r2SCAN meta-GGA predicts that Ir2CeB2C [I4/mmm] has a reflectance (450 nm) of 49 %, a reflectance (550 nm) of 52 %, a reflectance (633 nm) of 54 % and a reflectance (650 nm) of 54 %.
r2SCAN meta-GGA gives ZnCuV [Cmme] a reflectance (450 nm) of 56 %, a reflectance (550 nm) of 62 %, a reflectance (633 nm) of 60 % and a reflectance (650 nm) of 59 %.
r2SCAN meta-GGA gives CaPdCu2Ga4 [R-3m] a reflectance (450 nm) of 46 %, a reflectance (550 nm) of 54 %, a reflectance (633 nm) of 64 % and a reflectance (650 nm) of 65 %.
r2SCAN meta-GGA predicts that Pa3CeRb4O12 [Im-3m] has a reflectance (450 nm) of 16 %, a reflectance (550 nm) of 11 %, a reflectance (633 nm) of 9 % and a reflectance (650 nm) of 8 %.
r2SCAN meta-GGA predicts that MnCoAs2 [P-3m1] has a reflectance (450 nm) of 47 %, a reflectance (550 nm) of 52 %, a reflectance (633 nm) of 56 % and a reflectance (650 nm) of 55 %.
r²SCAN+rVV10 predicts that ordered SnTe0.75Se0.25 [Cmmm] has a reflectance (450 nm) of 70 %, a reflectance (550 nm) of 73 %, a reflectance (633 nm) of 73 % and a reflectance (650 nm) of 72 %.
r2SCAN meta-GGA gives Ni5SrAs3 [Cmcm] a reflectance (450 nm) of 43 %, a reflectance (550 nm) of 54 %, a reflectance (633 nm) of 59 % and a reflectance (650 nm) of 58 %.
r2SCAN meta-GGA predicts that Co4TiGe6 [I-42m] has a reflectance (450 nm) of 48 %, a reflectance (550 nm) of 47 %, a reflectance (633 nm) of 49 % and a reflectance (650 nm) of 49 %.
r2SCAN meta-GGA predicts that Y2Sr2Ge2O [I4/mmm] has a reflectance (450 nm) of 45 %, a reflectance (550 nm) of 35 %, a reflectance (633 nm) of 39 % and a reflectance (650 nm) of 40 %.
r2SCAN meta-GGA gives InSc5Ge2 [I4/mcm] a reflectance (450 nm) of 44 %, a reflectance (550 nm) of 39 %, a reflectance (633 nm) of 47 % and a reflectance (650 nm) of 49 %.
r2SCAN meta-GGA gives Ru2Y [Fd-3m] a reflectance (450 nm) of 72 %, a reflectance (550 nm) of 71 %, a reflectance (633 nm) of 76 % and a reflectance (650 nm) of 75 %.
r²SCAN+rVV10 predicts that BiLa3Te2 [P-3m1] has a reflectance (450 nm) of 30 %, a reflectance (550 nm) of 27 %, a reflectance (633 nm) of 28 % and a reflectance (650 nm) of 27 %.
r2SCAN meta-GGA gives BaCu3Zn [P21/m] a reflectance (450 nm) of 57 %, a reflectance (550 nm) of 60 %, a reflectance (633 nm) of 65 % and a reflectance (650 nm) of 66 %.
r2SCAN meta-GGA predicts that Zr8Hf [P6/mmm] has a reflectance (450 nm) of 58 %, a reflectance (550 nm) of 57 %, a reflectance (633 nm) of 55 % and a reflectance (650 nm) of 55 %.
r2SCAN meta-GGA gives GaRu2ScC [Cmcm] a reflectance (450 nm) of 49 %, a reflectance (550 nm) of 54 %, a reflectance (633 nm) of 52 % and a reflectance (650 nm) of 52 %.
r2SCAN meta-GGA predicts that Mg2CaSr2 [P4/mbm] has a reflectance (450 nm) of 67 %, a reflectance (550 nm) of 79 %, a reflectance (633 nm) of 82 % and a reflectance (650 nm) of 83 %.
r2SCAN meta-GGA gives ω-Al7Cu2Rh a reflectance (450 nm) of 66 %, a reflectance (550 nm) of 63 %, a reflectance (633 nm) of 61 % and a reflectance (650 nm) of 61 %.
r2SCAN meta-GGA gives Rh3Y2Ca [P4/mmm] a reflectance (450 nm) of 34 %, a reflectance (550 nm) of 47 %, a reflectance (633 nm) of 55 % and a reflectance (650 nm) of 58 %.
r2SCAN meta-GGA gives ZnCu2Ca [P63/mmc] a reflectance (450 nm) of 61 %, a reflectance (550 nm) of 67 %, a reflectance (633 nm) of 78 % and a reflectance (650 nm) of 79 %.
r2SCAN meta-GGA gives SnGaInAu3 [P21/m] a reflectance (450 nm) of 77 %, a reflectance (550 nm) of 80 %, a reflectance (633 nm) of 80 % and a reflectance (650 nm) of 80 %.
r²SCAN+rVV10 gives H2I3 [Fdd2] a reflectance (450 nm) of 35 %, a reflectance (550 nm) of 33 %, a reflectance (633 nm) of 34 % and a reflectance (650 nm) of 35 %.
r2SCAN meta-GGA gives HfRh6Ge4 [P-6m2] a reflectance (450 nm) of 48 %, a reflectance (550 nm) of 51 %, a reflectance (633 nm) of 53 % and a reflectance (650 nm) of 54 %.
r2SCAN meta-GGA gives GaZn4Ir [C2/c] a reflectance (450 nm) of 52 %, a reflectance (550 nm) of 57 %, a reflectance (633 nm) of 57 % and a reflectance (650 nm) of 57 %.
r2SCAN meta-GGA predicts that Al2In3Ba3 [Cmcm] has a reflectance (450 nm) of 60 %, a reflectance (550 nm) of 55 %, a reflectance (633 nm) of 54 % and a reflectance (650 nm) of 55 %.